Simulation summary

Rb2Na3ReO6 (C2/m) by r²SCAN → theoretical spin-orbit-corrected direct band-gap energy 2.52 eV
orthorhombic AgInSnSe<sub>3</sub> (#63) by r2SCAN+rVV10 → theoretical spin-orbit-corrected direct band-gap energy 0.90 eV